{"compound": "N2Zr5", "space_group": "C2/c, No. 15", "method": "r²SCAN", "electrical resistivity due to phonon scattering at 300 K in the direction of highest conductivity, calculated with r²SCAN [uOhm cm]": 80.98}